DFT results

formula	symmetry	system	functional	remark	result
AgMnPO₄	P1̄	-	r2SCAN+U	-	elastic constant (C44) 33.2 GPa; elastic constant (C55) 20.7 GPa; elastic constant (C66) 21.4 GPa; elastic constant (C14) 10.9 GPa; elastic constant (C15) -11.6 GPa; elastic constant (C16) 7.2 GPa
B3 BeS	-	-	r2SCAN meta-GGA	-	specific heat at 300 K 0.890 J/(g K)
YZn₂SbO₆	R3	-	r2SCAN+D3(BJ)	-	energy of formation -2.22 eV per atom
Mo4IrPt3	Amm2	-	DFT (PBEsol)	-	resistivity at 300 K 16.0 μΩ cm
Zr₂Se₃S₃	Pm	at 300 K	r2SCAN+rVV10	-	median free path (heat carriers) 64 nm; median speed (heat carriers) 2.4 km/s; median lifetime (heat carriers) 21 ps
C₁₃H₁₃ClCuN₂O₂	P1̄	-	r2SCAN+rVV10	-	electrons per atom (filled shells, N 2p) 3.5; band centre from the valence band top (filled shells, N 2p) -5.47 eV; electrons per atom (filled shells, H 1s) 0.6; band centre from the valence band top (filled shells, H 1s) -5.95 eV; electrons per atom (filled shells, Cu 3d) 9.3; band centre from the valence band top (filled shells, Cu 3d) -2.55 eV
CuCd₂GaSe₄	I4̄2m	hole carriers	r2SCAN + spin-orbit coupling	The undoped crystal's own electrons and holes change the coefficient by 10 μV/K or more up to 10¹⁸ per cm³ at 600 K and up to 10¹⁹ at 900 K, and the second set's often at heavier doping and lower temperature too. Those values, of which some even have their sign reversed, hang on the gap, and on giving electrons and holes the same relaxation time. r2SCAN usually makes a gap too narrow. HSE06 gives these bands a gap of 1.29 eV	highest power factor over relaxation time (with a coefficient of at least 100 microvolt per K, 300 K) 11 ×10¹⁰ W/(m K² s)
SrSb₂SnO₆	R3	-	r2SCAN meta-GGA	doubtful	elastic constant C33 70.35 GPa; elastic constant C44 18.14 GPa; highest zone-centre vibration of the computed cell 711.3 cm⁻¹; Poisson's ratio (Hill average) 0.339; longitudinal speed of sound in a polycrystal 4.251 km/s; transverse speed of sound in a polycrystal 2.099 km/s
CsNa₂Be₆(BO₃)₅	C2	-	r2SCAN meta-GGA	-	static permittivity 6.0
HfV₆Ga₆	Immm	-	r2SCAN meta-GGA	-	mean Bader basin volume (Hf) 15.6 Å³; mean Bader basin volume (V) 12.0 Å³; mean Bader basin volume (Ga) 19.0 Å³
GaAs/AlSb₀.₁₈₇₅P₀.₈₁₂₅ heterojunction on a (001) GaAs substrate	-	-	HSE06 + spin-orbit coupling	-	hole barrier from the first layer into the second 0.449 eV; calculated first layer's gap 1.304 eV; calculated second layer's gap 1.522 eV
TaOsP	Pnma	-	PET-MAD-S 1.6 (machine-learned potential)	-	shear modulus (Hill average) 101.5 GPa; Young's modulus (Hill average) 267.8 GPa; Poisson's ratio (Hill average) 0.320; longitudinal speed of sound in a polycrystal 4.952 km/s; transverse speed of sound in a polycrystal 2.549 km/s; elastic Debye temperature 350.5 K